{"compound": "Ge2LaPd5", "space_group": "Immm", "method": "r2SCAN", "Pd–Ge nearest-neighbor distance [Å]": 2.43, "La–Ge nearest-neighbor distance [Å]": 3.21}
{"compound": "AgCaCuIn", "space_group": "F-43m", "method": "r2SCAN", "Ca–Ag nearest-neighbor distance [Å]": 2.96, "Ca–Cu nearest-neighbor distance [Å]": 2.96, "Cu–In nearest-neighbor distance [Å]": 2.96}
{"compound": "Na2Mn2OSe2", "space_group": "I4/mmm", "method": "r2SCAN", "Mn–O nearest-neighbor distance [Å]": 2.08, "Na–O nearest-neighbor distance [Å]": 2.54, "Mn–Se nearest-neighbor distance [Å]": 2.82}
{"compound": "Ag2RhSc8", "space_group": "C2/m", "method": "r2SCAN", "Sc–Rh nearest-neighbor distance [Å]": 2.66, "Sc–Ag nearest-neighbor distance [Å]": 2.70}